First-principles data

crystal  space group  method  constant-pressure heat capacity at 300 K from a machine-learning potential [J/(mol K)]
intermetallic SrPdPt  Imma  PET-OMAD, quasi-harmonic to first order, at constant pressure (on a structure that the potential relaxed and DFT didn't)  74.4